N3NiSr3 (Cmcm, orthorhombic); PBEsol+DMFT; electronic heat capacity coefficient γ: 16.604 mJ/(mol K²)
(001)-oriented IrNiO4 surface (P2/c, monoclinic), 5.0 Å thick film; PBEsol+DMFT; electronic heat capacity coefficient γ: 61.74 mJ/(mol K²)
Co7Ga3 (C2/m, monoclinic); PBEsol+DMFT; electronic heat capacity coefficient γ: 138.4 mJ/(mol K²)
D019 Al3Ti; PBEsol+DMFT; electronic heat capacity coefficient γ: 6.520 mJ/(mol K²)
P2RuSc6 (P-62m, hexagonal); PBEsol+DMFT; electronic heat capacity coefficient γ: 27.990 mJ/(mol K²)
BiPd2Te (P-6m2, hexagonal); PBEsol+DMFT; electronic heat capacity coefficient γ: 4.156 mJ/(mol K²)
Co7Al (Fm-3m), -0.8% biaxial strain in the (001) plane; PBEsol+DMFT; electronic heat capacity coefficient γ: 80.40 mJ/(mol K²)
Ti4TaCu3 (P4/mmm); PBEsol+DMFT; electronic heat capacity coefficient γ: 31.952 mJ/(mol K²)